Simulation summary

* Sc5ON4 (space group Immm, no. 71): DFT (r2SCAN) convex hull distance ΔE_hull 4 meV/atom, cohesive energy (E_coh) 6.67 eV per atom, total DOS at the Fermi energy 0.14 per eV per atom, γ_bare 3.4 mJ/(mol K²), calculated density 4.37 g cm⁻³
* PtNi6Au (space group P4/mmm, no. 123), -1.5% biaxial strain in the (001) plane: PBEsol+DMFT electronic specific heat coefficient 97.12 mJ/(mol K²)